Crystal  Symmetry  Method  Total magnetic moment [μB per formula unit]
Co-Au compound Co₃Au  P6₃/mmc, no. 194  r2SCAN meta-GGA  5.90